[DFT (r2SCAN)] KFeC2N4 in I-42d, No. 122: max. atomic moment = 3.52 μB, volume magnetization μ_0M = 0.00 T, E(lowest non-FM order) − E(FM) = -196 meV per magnetic atom
[DFT (r2SCAN)] GaNi3Nb2 in P63/mmc, No. 194: max. atomic moment = 0.55 μB, volume magnetization μ_0M = 0.38 T, magnitude of the spin polarisation of the Fermi-level density of states = 42 %, E(lowest non-FM order) − E(FM) = 14 meV per magnetic atom